Simulation summary

compound	symmetry	case	theory	result
SrGeSe2	Pmc21	-	r2SCAN's bands fitted to HSE06's (with spin-orbit coupling)	band gap used in the calculation (HSE06 with spin-orbit coupling) 1.09 eV
monoclinic Zn2BiSb3	P21/c, no. 14	(210) facet	DFT (r2SCAN)	E_surf 0.32 J m-2